Simulation summary

| Crystal | Space group | Method | Result |
|---|---|---|---|
| TaWN | P3m1 | DFT-LDA | volume of the conventional unit cell (Z = 1) 37.44 Å³ |
| orthorhombic titanium vanadium tin oxide TiVSn2O8 | Immm | r2SCAN+D3(BJ)-ATM | volume of the conventional unit cell 264.9 Å³; number of formula units Z 2; volume per atom 11.04 Å³ |